{"compound": "SrIn2P2", "space_group": "R-3m", "method": "PBEsol+D3(BJ)", "cell volume V (hexagonal axes, 15 atoms) [Å³]": 377.6, "volume per atom [Å³]": 25.17}
{"compound": "rubidium scandium oxide (RbScO2)", "space_group": "P6_3/mmc", "method": "r²SCAN+D3(BJ)-ATM", "unit cell volume (8 atoms) [Å³]": 116.0, "volume per atom [Å³]": 14.49}
{"compound": "zinc-blende BeSe", "space_group": "F-43m", "method": "rSCAN", "unit cell volume (8 atoms) [Å³]": 137.2}
{"compound": "calcium copper nickel oxide (Ca7Cu16NiO32)", "space_group": "C2", "method": "r²SCAN+U", "volume of the unit cell (Z = 2) [Å³]": 1205}
{"compound": "Ni3PdZn4 intermetallic", "space_group": "I4/mmm", "method": "DFT-r2SCAN", "unit cell volume [Å³]": 195.7, "number of formula units Z": 2}
{"compound": "Cu2CdGeS4", "space_group": "P1", "method": "DFT-r2SCAN", "cell volume V (16 atoms) [Å³]": 317.3}
{"compound": "ordered PtTeSe2.5S1.5", "space_group": "P1", "method": "rVV10", "volume of the conventional unit cell [Å³]": 289.3, "number of atoms in the cell": 12, "volume per atom [Å³]": 24.11}
{"compound": "half-Heusler ZrNiSn", "space_group": "F-43m", "method": "DFT-PBEsol", "volume of the conventional unit cell [Å³]": 223.7, "number of atoms in the cell": 12}